Calculated properties

- AlCuGe2As4 (space group I-4, no. 82): r²SCAN unit cell volume 354.1 Å³, number of atoms in the cell 16, volume per atom 22.13 Å³
- BaSrTi2O6 (space group P4/mmm): CHGNet 0.3.0 (machine-learned potential) unit cell volume 127.0 Å³, number of atoms in the cell 10, volume per atom 12.70 Å³
- intermetallic LiLaMg11 (space group C2/m, no. 12): r²SCAN unit cell volume (26 atoms) 619.1 Å³
- CsBaI3 (cesium barium iodide) (space group Pnma, no. 62): r2SCAN+rVV10 unit cell volume (Z = 4) 964.4 Å³